{"formula": "spinel silver tungsten oxide", "xc": "PBEsol", "cell volume [Å³]": 797.4, "number of atoms in the cell": 56}
{"formula": "CsNa5Bi2", "sg": "P3m1", "xc": "PBEsol", "cell volume [Å³]": 290.5, "number of atoms in the cell": 8}
{"formula": "SiNi3", "sg": "Pm-3m", "xc": "PBEsol", "cell volume (4 atoms) [Å³]": 41.48}
{"formula": "Hf2Ti2Ni4Si3Ge", "sg": "Cm", "xc": "r²SCAN", "cell volume [Å³]": 363.7, "number of atoms in the cell": 24}
{"formula": "MnGaAlTe4", "sg": "Pmn21", "xc": "r2SCAN+rVV10", "cell volume (Z = 2) [Å³]": 440.4, "volume per atom [Å³]": 31.46}
{"formula": "Cu5Sn", "sg": "R32", "xc": "PET-OMat-S (machine-learned potential)", "cell volume (hexagonal axes) [Å³]": 244.4, "number of formula units Z": 3, "volume per atom [Å³]": 13.58}
{"formula": "Cs4N6BrCl", "sg": "Cmmm", "xc": "r²SCAN", "cell volume [Å³]": 649.6, "number of formula units Z": 2, "volume per atom [Å³]": 27.07}
{"formula": "LiMoF4", "sg": "I41md", "xc": "r2SCAN+U", "cell volume (24 atoms) [Å³]": 289.4, "volume per atom [Å³]": 12.06}
{"formula": "ThCr2Si2-type BaNi2As2", "xc": "PBE", "cell volume (Z = 2) [Å³]": 207.0}
{"formula": "RhCu2Mg3", "sg": "P4/mmm", "xc": "r²SCAN", "cell volume [Å³]": 90.33, "number of formula units Z": 1}
{"formula": "Zr2TiWN4", "sg": "C2/m", "xc": "PET-OMat-S (machine-learned potential)", "cell volume (16 atoms) [Å³]": 175.3}
{"formula": "Mg7Au2In", "sg": "C2/m", "xc": "r²SCAN", "cell volume (20 atoms) [Å³]": 402.6}
{"formula": "Y6Ru5Cu", "sg": "Immm", "xc": "r²SCAN", "cell volume (24 atoms) [Å³]": 472.8}
{"formula": "rutile hafnium dioxide", "xc": "LAK", "cell volume (Z = 2) [Å³]": 75.59, "volume per atom [Å³]": 12.60}
{"formula": "Ruddlesden-Popper Sr3Fe2O6", "xc": "PBE", "cell volume [Å³]": 306.8, "number of atoms in the cell": 22}
{"formula": "Sc2AlN3", "sg": "I4/mmm", "xc": "PBEsol", "cell volume [Å³]": 124.5, "number of formula units Z": 2}
{"formula": "AlSb", "sg": "F-43m", "xc": "optB88-vdW", "cell volume [Å³]": 240.8, "number of atoms in the cell": 8}
{"formula": "Ba3FeN3", "sg": "P63/m", "xc": "r²SCAN", "cell volume (Z = 2) [Å³]": 316.0}
{"formula": "YOs2Si2", "sg": "I4/mmm", "xc": "revTPSS", "cell volume (Z = 2) [Å³]": 164.2, "volume per atom [Å³]": 16.42}
{"formula": "BiSeCl (bismuth selenochloride)", "sg": "R3m", "xc": "vdW-DF", "cell volume (hexagonal axes) [Å³]": 306.8, "number of atoms in the cell": 9, "volume per atom [Å³]": 34.08}
{"formula": "Fe10Ga5Sn", "sg": "Immm", "xc": "PET-OMat-S (machine-learned potential)", "cell volume (Z = 2) [Å³]": 416.0}
{"formula": "TlPb2S2Cl", "sg": "Cmme", "xc": "r2SCAN+rVV10", "cell volume (24 atoms) [Å³]": 667.0, "volume per atom [Å³]": 27.79}
{"formula": "CoCr2O7", "sg": "Cmcm", "xc": "r2SCAN+U", "cell volume (40 atoms) [Å³]": 653.2, "volume per atom [Å³]": 16.33}
{"formula": "MnScO3", "sg": "P21/c", "xc": "r²SCAN", "cell volume [Å³]": 208.8, "number of formula units Z": 4}
{"formula": "HfTi4Se8", "sg": "R-3m", "xc": "r²SCAN", "cell volume (hexagonal axes, Z = 3) [Å³]": 849.0}
{"formula": "ZnTe (zinc telluride)", "xc": "PBEsol+D3(BJ)", "cell volume (8 atoms) [Å³]": 214.4}
{"formula": "Pb2SiGeC2", "sg": "P3m1", "xc": "LDA", "cell volume [Å³]": 108.0, "number of formula units Z": 1}
{"formula": "Ge2C3", "sg": "R3m", "xc": "rVV10", "cell volume (hexagonal axes, Z = 6) [Å³]": 349.7}
{"formula": "ZnTiPt2", "sg": "Fm-3m", "xc": "PBEsol", "cell volume [Å³]": 235.5, "number of atoms in the cell": 16, "volume per atom [Å³]": 14.72}
{"formula": "Zn7S6Te", "sg": "Imm2", "xc": "r2SCAN+D3(BJ)-ATM", "cell volume (28 atoms) [Å³]": 572.8}
{"formula": "AgCuZn2", "sg": "Pmmn", "xc": "AM05", "cell volume [Å³]": 107.9, "number of formula units Z": 2, "volume per atom [Å³]": 13.49}
{"formula": "Ti3Mo2Cu5", "sg": "P3m1", "xc": "r²SCAN", "cell volume (Z = 1) [Å³]": 141.6}